- germanium diselenide (Ibam), p-type conduction: HSE06 + SOC peak thermoelectric power factor per relaxation time at 300 K for a thermopower magnitude of 100 μV/K or more 14 ×10¹⁰ W/(m K² s)
- SrBaNF (R3m), electrons in the conduction band: HSE06 + SOC maximum power factor per unit relaxation time (PF/τ) at 300 K 12 ×10¹⁰ W/(m K² s), maximum power factor per unit relaxation time (PF/τ) at 600 K 37 ×10¹⁰ W/(m K² s), maximum power factor per unit relaxation time (PF/τ) at 900 K 68 ×10¹⁰ W/(m K² s)